First-principles data

Crystal  Space group  Case  Functional  Result
YAgSe<sub>2</sub>  P2/m  -  PBEsol  min. optical phonon freq. at Γ (imag. as negative) 49.53 cm^-1; direction-averaged optical dielectric constant 8.632; polarization-averaged long-wavelength refractive index 2.938
Ag<sub>2</sub>LaInSi  I4mm  -  PBEsol  min. optical phonon freq. at Γ (imag. as negative) 62.84 cm^-1; basal-plane ρ<sub>e</sub>-ph at 300 K 20.80 μΩ·cm; phonon-limited electrical resistivity ρ<sub>c</sub> at 300 K 13.78 μΩ·cm; λ<sub>ep</sub> 0.333; electronic MFP λ<sub>e</sub> (T = 300 K) 9.956 nm
TlLaSTe  R3m  -  PET-MAD-S 1.6 (machine-learned potential)  min. optical phonon freq. at Γ (imag. as negative) 37.61 cm^-1; Tr(κ<sub>L</sub>)/3 at 300 K 0.668 W/m-K; 300 K lattice thermal conductivity (LTC) transverse to the c axis 0.816 W/m-K; κ<sub>L</sub> along the c axis at 300 K 0.371 W/m-K; average κ<sub>L</sub> at 300 K (isotopically pure) 0.671 W/m-K
Ca<sub>6</sub>ZrS<sub>8</sub>  Fm-3m  -  PBEsol  min. optical phonon freq. at Γ (imag. as negative) 103.7 cm^-1; direction-averaged optical dielectric constant 5.413; polarization-averaged long-wavelength refractive index 2.327; birefringence n<sub>∥</sub> − n<sub>⊥</sub> relative to the optic axis 0.000
LaZnPO  R-3m  -  MACE-MPA-0 (machine-learned potential)  min. optical phonon freq. at Γ (imag. as negative) 71.41 cm^-1
TaFeCoSi  F-43m  -  PET-OMat-S (machine-learned potential)  min. optical phonon freq. at Γ (imag. as negative) 193.8 cm^-1
CoPt2Ni6  C2/m  -  SevenNet-0 (machine-learned potential)  min. optical phonon freq. at Γ (imag. as negative) 100.2 cm^-1
CsAgHfF<sub>6</sub>  P312  under +4.5% shear between [1-100] and [11-20]  PET-OMat-S (machine-learned potential)  min. optical phonon freq. at Γ (imag. as negative) 28.98 cm^-1